{"compound": "Sn₂GeSi₉", "space_group": "P3m1, trigonal", "method": "r2SCAN+rVV10", "volume of the conventional unit cell (Z = 1) [Å³]": 268.1, "volume per atom [Å³]": 22.34}
{"compound": "Al₄C₃", "space_group": "Fd3̄m, cubic", "method": "DFT-HSE06", "volume of the conventional unit cell (56 atoms) [Å³]": 622.7}
{"compound": "ScRh4In3", "space_group": "R-3m", "method": "DFT (LDA)", "volume of the conventional unit cell (hexagonal axes, 24 atoms) [Å³]": 378.6}
{"compound": "W₃N", "space_group": "P6₃22, hexagonal", "method": "DFT-HSE06", "volume of the conventional unit cell [Å³]": 104.6, "number of atoms in the cell": 8, "volume per atom [Å³]": 13.07}
{"compound": "MgSnAsSb", "space_group": "R3m, rhombohedral", "method": "DFT-PBEsol", "volume of the conventional unit cell (hexagonal axes) [Å³]": 365.6, "number of atoms in the cell": 12}
{"compound": "ScCuSSe", "space_group": "P3m1, trigonal", "method": "PET-OMat-S+D3(BJ) (machine-learned potential)", "volume of the conventional unit cell [Å³]": 76.71, "number of formula units Z": 1}
{"compound": "AgAuSn", "space_group": "F4̄3m, cubic", "method": "SevenNet-l3i5 (machine-learned potential)", "volume of the conventional unit cell [Å³]": 277.6, "number of formula units Z": 4}
{"compound": "SrRu2P2", "space_group": "I4/mmm", "method": "r2SCAN+rVV10", "volume of the conventional unit cell (Z = 2) [Å³]": 181.0}
{"compound": "In3B2P2As3", "space_group": "R3m", "method": "MACE-MPA-0 (machine-learned potential)", "volume of the conventional unit cell (hexagonal axes, Z = 3) [Å³]": 666.5}
{"compound": "Li3Mg", "space_group": "Fm-3m", "method": "DFT-PBEsol", "volume of the conventional unit cell [Å³]": 322.2, "number of formula units Z": 4}
{"compound": "La₁₂CoAuIn₄", "space_group": "P6̄2m, hexagonal", "method": "DFT-r2SCAN", "volume of the conventional unit cell (Z = 1) [Å³]": 567.7}
{"compound": "rock-salt LaP", "space_group": "Fm3̄m, cubic", "method": "DFT-PBEsol", "volume of the conventional unit cell (8 atoms) [Å³]": 213.5}